Within r²SCAN, NiCu₈P₃ (P6₃, #173) is found to have a unit cell volume of 289.0 Å³ and a number of formula units Z of 2.
CsW₃Cl₉ (P3̄, #147) was studied in r²SCAN, where its unit cell volume (26 atoms) equals 693.0 Å³ and its volume per atom equals 26.65 Å³.
CaMgF₄ (P4/mmm, #123) was studied in PBE+D3, where its unit cell volume equals 73.48 Å³ and its number of formula units Z equals 1.
Within PET-OMat-S (machine-learned potential), Sr₂ZnWO₆ (strontium zinc tungstate) (P2₁/c, #14) is found to have a unit cell volume (Z = 2) of 261.6 Å³.
Within MACE-MPA-0 (machine-learned potential), MnNiO₂ (Fd3̄m, #227) (remark: not the ground state) is found to have a unit cell volume of 683.4 Å³, a number of atoms in the cell of 64 and a volume per atom of 10.68 Å³.
Within HSE06, ScGaAl₂N₄ (P1, #1) is found to have a unit-cell volume of 184.9 Å³ and a number of formula units Z of 2.
InMo₄S₈ (F4̄3m, #216) was studied in r²SCAN, where its volume of the conventional unit cell equals 981.2 Å³ and its number of formula units Z equals 4.
D019 MoIr₃ was studied in PET-MAD-S 1.6 (machine-learned potential), where its unit cell volume (8 atoms) equals 115.8 Å³ and its volume per atom equals 14.47 Å³.
W₈Se₉S₁₆ (P3̄, #147) was studied in r²SCAN+rVV10, where its cell volume V equals 675.8 Å³ and its number of atoms in the cell equals 33.
CrNi₅Al₆ (Cmmm, #65) was studied in r²SCAN, where its volume of the conventional unit cell (Z = 2) equals 293.0 Å³.
Within PET-MAD-S 1.6 (machine-learned potential), stishovite (silica) (P4₂/mnm, #136) is found to have a cell volume of 46.75 Å³ and a number of atoms in the cell of 6.
Within r²SCAN+U, tetragonal molybdenum dioxide is found to have a cell volume of 69.36 Å³ and a number of formula units Z of 2.